Q: What does PET-OMat-S (machine-learned potential) give for rhombohedral K-Be-Bi compound K₄BeBi₂ (R3̄m)?
A: The volume of the conventional unit cell (hexagonal axes, 21 atoms) is 912.0 Å³.

Q: What does DFT (r2SCAN) give for tetragonal rubidium manganese phosphide (RbMnP) (P4/nmm)?
A: The volume of the conventional unit cell is 148.9 Å³ and the number of atoms in the cell is 6.

Q: What does vdW-DF-C09 give for orthorhombic copper indium antimonide (Cu₃In₂Sb) (Amm2)?
A: The volume of the conventional unit cell is 220.0 Å³ and the number of atoms in the cell is 12.

Q: What does hybrid DFT (HSE06) give for monoclinic strontium ruthenium oxide (Sr₂RuO₅) (C2/c)?
A: The volume of the conventional unit cell (64 atoms) is 853.1 Å³.

Task: estimate the LAK result for cubic NbC.
Answer: volume of the conventional unit cell (Z = 4) 91.83 Å³

Q: What does DFT (r2SCAN) give for orthorhombic W-Mo-Ir-Al compound WMoIrAl (Pmmm)?
A: The volume of the conventional unit cell is 59.30 Å³, the number of atoms in the cell is 4 and the volume per atom is 14.82 Å³.

Q: What does DFT-PBE give for rhombohedral europium vanadium bromide (Eu₂VBr₆) (R3̄)?
A: The volume of the conventional unit cell (hexagonal axes) is 1000 Å³, the number of formula units Z is 3 and the volume per atom is 37.05 Å³.

Q: What does r2SCAN+D3(BJ) give for orthorhombic GaAl₃PAsSb₂ (Amm2)?
A: The volume of the conventional unit cell is 398.8 Å³ and the number of atoms in the cell is 16.

Q: What does DFT-PBEsol give for orthorhombic titanium tungsten boride (TiWB₂) (Amm2)?
A: The volume of the conventional unit cell is 80.93 Å³, the number of atoms in the cell is 8 and the volume per atom is 10.12 Å³.

Task: estimate the r2SCAN+rVV10 result for cubic lutetium carbide (Lu₄C₃) (I4̄3d).
Answer: volume of the conventional unit cell 431.8 Å³ and number of atoms in the cell 28

Q: What does DFT-PBEsol give for SbInO3 (R3c)?
A: The volume of the conventional unit cell (hexagonal axes) is 447.3 Å³ and the number of formula units Z is 6.

Q: What does DFT-PBE give for monoclinic Al₄Ga₃PAs₆ (Cm)?
A: The volume of the conventional unit cell (Z = 2) is 649.8 Å³.

Q: What does HSEsol give for α-SnO (P4/nmm)?
A: The volume of the conventional unit cell is 68.16 Å³ and the number of formula units Z is 2.

Q: What does DFT-PBEsol give for orthorhombic nickel boride (NiB) (Cmcm)?
A: The volume of the conventional unit cell (Z = 4) is 62.76 Å³.

Task: estimate the DFT (r2SCAN) result for Hf2Mo (C2/m).
Answer: volume of the conventional unit cell (6 atoms) 118.8 Å³ and volume per atom 19.81 Å³

Q: What does SCAN give for trigonal AlGa₃P₃Sb (P3m1)?
A: The volume of the conventional unit cell (8 atoms) is 179.5 Å³ and the volume per atom is 22.44 Å³.

Task: estimate the PET-OMAD-S (machine-learned potential) result for gamma-MoC (P6̄m2).
Answer: volume of the conventional unit cell (2 atoms) 20.32 Å³

Task: estimate the SevenNet-0 (machine-learned potential) result for tetragonal hafnium iron germanide (HfFeGe) (I4/mmm).
Answer: volume of the conventional unit cell 186.7 Å³ and number of atoms in the cell 12

Q: What does HSE06+D3 give for Sn4GeS4Se6 (P3m1)?
A: The volume of the conventional unit cell is 368.6 Å³ and the number of formula units Z is 1.

Q: What does PET-OMAD-S+D3(BJ) (machine-learned potential) give for trigonal Al₄Te₂SeS (P3m1)?
A: The volume of the conventional unit cell is 202.6 Å³ and the number of formula units Z is 1.

Q: What does TPSSh give for La2Al2TeSe3 (Pm)?
A: The volume of the conventional unit cell is 204.5 Å³ and the number of formula units Z is 1.

Q: What does r2SCAN+rVV10 give for LiN2 (P63/mmc)?
A: The volume of the conventional unit cell (6 atoms) is 57.00 Å³.

Q: What does DFT (r2SCAN) give for rhombohedral Ti₁₆Li₈B₄₀H₂Cl (R3̄m)?
A: The volume of the conventional unit cell (hexagonal axes) is 1833 Å³, the number of atoms in the cell is 201 and the volume per atom is 9.120 Å³.

Task: estimate the DFT (LDA) result for tetragonal lanthanum ruthenium copper boride (LaRuCuB₂) (I4̄m2).
Answer: volume of the conventional unit cell 139.3 Å³ and number of formula units Z 2

Q: What does DFT (r2SCAN) give for orthorhombic rubidium tantalum tungsten oxide (RbTaWO₆) (Pnma)?
A: The volume of the conventional unit cell (36 atoms) is 590.0 Å³.

Q: What does r2SCAN+rVV10 give for monoclinic lanthanum bismuth sulfide (La₂BiS₅) (P2₁/c)?
A: The volume of the conventional unit cell is 814.7 Å³, the number of formula units Z is 4 and the volume per atom is 25.46 Å³.

Q: What does DFT-PBEsol give for Hg5SSe2Te2 (R3m)?
A: The volume of the conventional unit cell (hexagonal axes) is 908.9 Å³ and the number of formula units Z is 3.

Q: What does DFT (r2SCAN) give for hexagonal yttrium copper tin silicide (Y₂Cu₂SnSi) (P6̄m2)?
A: The volume of the conventional unit cell is 122.0 Å³ and the number of atoms in the cell is 6.

Q: What does SOGGA give for Li2RbPS4 (I-42m)?
A: The volume of the conventional unit cell is 345.3 Å³ and the number of atoms in the cell is 16.

Task: estimate the hybrid DFT (HSE06) result for hexagonal Ni-Al compound NiAl (P6₃/mmc).
Answer: volume of the conventional unit cell (Z = 2) 54.84 Å³

Q: What does DFT (r2SCAN) give for trigonal Zn₅BeSe₂Te₄ (P3m1)?
A: The volume of the conventional unit cell (Z = 1) is 307.7 Å³.

Q: What does r2SCAN+rVV10 give for YHBrI (P63mc)?
A: The volume of the conventional unit cell (Z = 2) is 194.4 Å³.